Calculated properties

| formula | symmetry | system | theory | result |
|---|---|---|---|---|
| Li3Nb4O12 | P1 | - | r2SCAN shifted to the HSE06 gap | n(589 nm) at 60° from c 2.35; refractive index at 589 nm in a direction 47° from the b axis 2.36; index of refraction at 31° to the a-axis for a wavelength of 589 nm 2.57 |
| YSc₂RhGa₃Ge₂ | Amm2, no. 38 | - | DFT (r2SCAN) | volume per atom 18.0 Å³/atom |
| KNaS₂O₇ | P-1, no. 2 | electrons | r2SCAN + spin-orbit coupling | Seebeck coefficient S at T = 900 K and doping concentration 1e+18 cm⁻³ -569 μV K⁻¹; Seebeck coefficient S at T = 900 K and doping concentration 1e+19 cm⁻³ -372 μV K⁻¹; Seebeck coefficient S at T = 900 K and doping concentration 1e+20 cm⁻³ -185 μV K⁻¹ |
| LaYO₃ (lanthanum yttrium oxide) | R-3, no. 148 | under 3 GPa pressure | DFT (r2SCAN) | volume per atom 15.6 Å³/atom |
| TiPdNiAu | I-4m2, no. 119 | (100) facet, slab thickness = 5.8 Å | optB86b-vdW | work function 4.65 eV |
| GdY7O12 | I212121 | at 600 K | DFT (r2SCAN) | median mean free path (MFP) of heat-conducting phonons 61 nm; median group velocity of heat-carrying phonons 3.3 km/s; median relaxation time τ of the heat carriers 15 ps |
| Nb₄Co | Fmmm, no. 69 | - | hybrid DFT (HSE06) | computed band-gap energy 0.00 eV |
| CaPd₃Sb | Imma, no. 74 | - | DFT (r2SCAN) | plasma energy 3.57 eV; Fermi velocity v_F (rms) 6.00 ×10⁵ m/s; bulk resistivity × electron mean free path 25.4 ×10⁻¹⁶ Ω m²; ω_p,min 2.59 eV; max. plasma freq. 4.06 eV; figure of merit ρλ along the optimal transport axis 21.4 ×10⁻¹⁶ Ω m² |
| NaLiS | P4/nmm | - | DFT (r2SCAN) | average on-site IFC (Na) 35 N/m; average on-site IFC (Li) 58 N/m; average on-site IFC (S) 83 N/m |
| rhombohedral LaAlO3 | R-3c | interstitial Mg | r2SCAN, against HSE06's band edges | deepest defect transition level, from the nearer of the VBM and CBM 1.11 eV |
| ordered Hf₀.₅Zr₀.₅N | P6₃/mmc, no. 194 | (10-11) facet, top layer a half layer of Hf, then Zr | DFT (r2SCAN) | displacement of surface hafnium atoms away from the middle of the slab -0.21 Å |
| Sc₃Ni₂Cu | P4/mmm, no. 123 | - | DFT (r2SCAN) | elastic stiffness C11 160 GPa; elastic stiffness C12 89.8 GPa; elastic stiffness C13 79.4 GPa; elastic stiffness C33 167 GPa; elastic stiffness C44 47.7 GPa; elastic stiffness C66 49.1 GPa |